DFT results

With r²SCAN+U, we obtain for FFeO (Pbam, #55) a conventional cell volume (Z = 8) of 262.3 Å³.
With MACE-MPA-0 (machine-learned potential), we obtain for TiNb3Co4 (P4/mmm) (remark: doubtful: it relaxed to a cell whose proportions differ from the given one's by over 8%) a conventional cell volume (8 atoms) of 113.1 Å³.
With r²SCAN, we obtain for magnesium indium oxide (MgIn2O4) (Pnma, #62) a unit cell volume of 329.6 Å³ and a number of atoms in the cell of 28.
Calculations on Ca2O12Si3ThZn2 (I4_1/acd, #142) with r²SCAN yield a unit cell volume of 1826 Å³, a number of atoms in the cell of 160 and a volume per atom of 11.41 Å³.
With r²SCAN, we obtain for the Sc-Cd-Al compound Sc6Cd5Al (Cmmm, #65) a conventional cell volume (Z = 2) of 514.3 Å³.
Calculations on FO2Pa (P3m1, #156) with r²SCAN yield a unit cell volume of 57.24 Å³ and a number of atoms in the cell of 4.
With PBEsol, we obtain for the V-Mo-Mn compound VMo2Mn3 (P4/mmm, #123) a volume of the conventional unit cell (Z = 1) of 74.50 Å³ and a volume per atom of 12.42 Å³.
With r²SCAN, we obtain for Cu5GaO4 (P1) a conventional cell volume (Z = 8) of 880.0 Å³ and a volume per atom of 11.00 Å³.